| Compound | Symmetry | Case | Functional | Result |
|---|---|---|---|---|
| TaRe2C2 | R-3m | - | a learned potential, on a structure that the potential relaxed and DFT didn't | MLIP-relaxed volume (no DFT relaxation) 11.39 Å^3/atom; MLIP formation energy (MLIP-relaxed structure, no DFT relaxation) -0.161 eV per atom; MLIP energy above competing phases (MLIP-relaxed structure, no DFT relaxation) 161 meV per atom |
| CsVOBrCl$_{3}$ | P1 | ε$_{biax}$ = +2% in the (100) plane, all other strains zero | r2SCAN | lowest zone-center optical phonon frequency (negative if imaginary) 39.23 cm⁻¹ |